Simulation summary

Compound & Space group & Case & Functional & Coefficient of the T-linear term in the electronic heat capacity [mJ/(mol K²)] \\
\hline
LaRu2B2 & - & (010) film, about 9 Å thick, with Y for the outermost La & PBEsol+DMFT & 6.255 \\
Pd$_{5}$Ni$_{4}$ & Immm, No. 71 & - & PBEsol+DMFT & 141.57 \\
CoNi2Se4 & C2/m & (001) surface, 5.3 Å film & PBEsol+DMFT & 20.888 \\
Hf2IrCo2 & - & (100) film, about 10 Å thick (on the ordered crystal's own axes) & PBEsol+DMFT & 37.825 \\